Simulation summary

[DFT-r2SCAN] KCd2Zn2P3 (R-3m): E above hull = 0.0 meV atom⁻¹, cohesive energy per atom = 2.38 eV atom⁻¹, ρ_calc = 4.51 g/cm³